crystal	space group	theory	result
MgZn3O4	Amm2	vdW-DF-cx	unit cell volume 192.4 Å³; number of formula units Z 2; volume per atom 12.03 Å³
HfRuGa5	P4/mmm	DFT-r2SCAN	unit cell volume (7 atoms) 116.8 Å³; volume per atom 16.69 Å³